DFT results

According to GGA-PBEsol, monoclinic Cu2O5Y2(100) surface in C2/m (22.9 Å thick) has an E_vac − E_F of 4.99 eV.
According to r²SCAN, L12 FeNi3(111) surface (top layer FeNi3, then FeNi3) has an E_vac − E_F of 5.05 eV.
According to r²SCAN, orthorhombic Fe5Ir(112) surface in Cmmm has an E_vac − E_F of 4.05 eV.
According to r²SCAN, monoclinic COZr2(24-1) surface in C2/c (top layer COZr2, then COZr2) has an E_vac − E_F of 2.29 eV.